DFT results

Crystal; Space group; Method; Result
Nb14IrGa; Cmmm, No. 65; DFT (r2SCAN); "Nb 4d partial density of states at the Fermi level per eV per Nb atom 0.75; Ir 5d partial density of states at the Fermi level per eV per Ir atom 0.31; Ga 4s partial density of states at the Fermi level per eV per Ga atom 0.059; Ga 4p partial density of states at the Fermi level per eV per Ga atom 0.29"
La2Pt4Al3; Cmce; DFT (r2SCAN); net spin moment 0.00 μB per atom